Computed values

| Compound | Space group | System | Method | Result |
|---|---|---|---|---|
| NaNbS6 | Cc, #9 | 300 K | r²SCAN | 50% quantile of the κ_L-weighted phonon frequency distribution 36 cm^-1; 90% quantile of the κ_L-weighted phonon frequency distribution 94 cm^-1 |
| NiPd4Ag | P4/mmm | - | r²SCAN | D_calc 11.2 g/cm^3 |
| Sr2GdCu2GaO7 | Ima2, #46 | - | r2SCAN+U | average Bader charge of Sr 1.61 e; average Bader charge of Gd 2.15 e; average Bader charge of Cu 1.10 e; average Bader charge of Ga 1.85 e; average Bader charge of O -1.35 e |
| Cu2MoO4 | Fddd | - | r²SCAN | electric field gradient V_zz at Cu -7.46 ×10²¹ V/m²; Cu quadrupolar asymmetry parameter η_Q 0.17; magnitude of C_Q(Cu) 39.7 MHz; Cu NQR frequency ν_NQR (highest line) 20.0 MHz; electric field gradient V_zz at Mo -1.15 ×10²¹ V/m²; Mo quadrupolar asymmetry parameter η_Q 0.28 |
| Nb3Se | Pm-3n, #223 | - | r²SCAN | bulk modulus B 173 GPa |
| LaRhP2 | R-3m, #166 | - | r²SCAN | ΔH_f -1.22 eV/atom |
| Mg6Pt5Zn | P2/m, #10 | - | r²SCAN | average Bader charge of Mg 1.61 e; average Bader charge of Pt -1.86 e; average Bader charge of Zn -0.36 e |
| Cs3Re2NCl10 | I4/mmm | - | r2SCAN+rVV10 | magnitude of m_s(Re) with SOC 0.76 Bohr magnetons; magnitude of m_s(N) with SOC 0.27 Bohr magnetons |